Computed values

Calculations on SrNi4Sn2 in I4/mcm with the RPA on the bulk modulus (on r2SCAN's orbitals) yield a RPA bulk modulus of 108.3 GPa.